Simulation summary

Within MS2, Cd4PbTe5 [Imm2] is found to have a calculated band gap of 1.4 eV. Within r²SCAN, Sc2SbTe [P6_3/mmc] is found to have a calculated band gap of 0.0 eV. Within HSE, Al3AsSb2 [Pmm2] (same cell size and shape as Ga3AsSb2) is found to have a calculated band gap of 1.3 eV. GaZnIr2 [Fm-3m] was studied in HSEsol, where its calculated band gap equals 0.0 eV. Within HSE, SiO2 (silica) [I-4] is found to have a calculated band gap of 7.5 eV. Measurements on SiO2 (quartz, P3121) find a band gap of 9.0 eV (approximate). Within HSE, Tl3TmBi2Te6 [C2/m] (remark: 4f levels left out) is found to have a calculated band gap of 1.0 eV. Within HLE17, PbNa2GeSe4 [Cm] ((010) plane strained biaxially by +2.25%) is found to have a calculated band gap of 1.8 eV. AuRhS2O8 [C2/m] was studied in HSE, where its calculated band gap equals 2.6 eV. FeCaN3 [Pmma] was studied in HSE, where its calculated band gap equals 0.0 eV. Within rev-vdW-DF2, lawsonite (CaAl2Si2O7(OH)2·H2O) [Cmcm] is found to have a calculated band gap of 5.2 eV. Within r²SCAN, ScY2N3 [P-3m1] is found to have a calculated band gap of 0.5 eV. In3Pd2 [P-3m1] ((0001) plane strained biaxially by -0.8%) was studied in HSE, where its calculated band gap equals 0.0 eV.